We ran r2SCAN+rVV10 on LaOI (space group P4/nmm, No. 129) and found that its volume of the unit cell is 157.5 Å³ and its number of atoms in the cell is 6.

When NbTi5C3 (space group P31m, No. 157) is calculated with r2SCAN+D3(BJ)+SOC, the volume of the unit cell (9 atoms) is 117.9 Å³ and the volume per atom is 13.10 Å³.

We ran HSE06 on Ga2V4O9 (space group P-3c1) and found that its volume of the unit cell (30 atoms) is 298.5 Å³.

When Pb2STe (space group R-3m, No. 166) is calculated with PBEsol, the volume of the unit cell (hexagonal axes) is 350.8 Å³ and the number of atoms in the cell is 12.

We ran r2SCAN on LaPrMg4 (space group F-43m) and found that its volume of the unit cell (24 atoms) is 667.4 Å³.

When cubic perovskite AgTaO3 is calculated with PBEsol, the volume of the unit cell (5 atoms) is 61.03 Å³.

We ran PET-OMat-S+D3(BJ) (machine-learned potential) on PtSrBr6 (space group R-3m, No. 166) and found that its volume of the unit cell (hexagonal axes, 24 atoms) is 792.3 Å³ and its volume per atom is 33.01 Å³.

When AlFe3 (space group Pm-3n, No. 223) is calculated with r2SCAN, the volume of the unit cell (8 atoms) is 98.32 Å³ and the volume per atom is 12.29 Å³.

When CdMg2TeSe2 (space group Cmc21, No. 36) is calculated with HSE06, the volume of the unit cell is 703.7 Å³ and the number of atoms in the cell is 24.

We ran SevenNet-l3i5 (machine-learned potential) on AlGaScN3 (space group Cmmm, No. 65) and found that its volume of the unit cell (Z = 4) is 241.8 Å³.

We ran r2SCAN on YCo4Si (space group P-6m2) and found that its volume of the unit cell (6 atoms) is 82.80 Å³.

When Al3PtTaTi (space group Amm2, No. 38) is calculated with r2SCAN, the volume of the unit cell (12 atoms) is 187.0 Å³ and the volume per atom is 15.59 Å³.

We ran r2SCAN on La2Hf (space group Immm) and found that its volume of the unit cell is 182.4 Å³ and its number of atoms in the cell is 6.

We ran TM on PbLaAgSeTe2 (space group Cmcm) and found that its volume of the unit cell is 699.4 Å³, its number of atoms in the cell is 24 and its volume per atom is 29.14 Å³.

When SrAl2O7B2 (space group P312, No. 149) is calculated with r2SCAN, the volume of the unit cell is 167.4 Å³ and the number of formula units Z is 1.

When AgPt2Ba (space group R-3m, No. 166) is calculated with r2SCAN, the volume of the unit cell (hexagonal axes, Z = 3) is 306.1 Å³ and the volume per atom is 25.51 Å³.

We ran r2SCAN+rVV10 on IrSn3S (space group P4/nmm) and found that its volume of the unit cell is 223.4 Å³ and its number of formula units Z is 2.

When Ti2Pt2PbSi (space group P-4m2) is calculated with PBEsol, the volume of the unit cell is 110.3 Å³, the number of atoms in the cell is 6 and the volume per atom is 18.39 Å³.

When CdTi3C2 (space group P63/mmc, No. 194) is calculated with r2SCAN, the volume of the unit cell is 160.1 Å³ and the number of atoms in the cell is 12.

We ran PBEsol on LiNaGe2 (space group Imm2, No. 44) and found that its volume of the unit cell is 205.6 Å³ and its number of atoms in the cell is 8.

We ran MACE-MPA-0 (machine-learned potential) on H2InFeO4 (space group Pm, No. 6) (remark: not the ground state) and found that its volume of the unit cell is 76.58 Å³, its number of formula units Z is 1 and its volume per atom is 9.573 Å³.

When TiBaO3 (space group Amm2, No. 38) is calculated with MS2 (remark: doubtful), the volume of the unit cell (10 atoms) is 127.3 Å³.

When Rh4Mg3Y (space group P4/mmm, No. 123) is calculated with r2SCAN, the volume of the unit cell is 128.4 Å³, the number of formula units Z is 1 and the volume per atom is 16.05 Å³.

We ran PBE on BeMgSe2 (space group R-3m, No. 166) and found that its volume of the unit cell (hexagonal axes, Z = 3) is 213.3 Å³.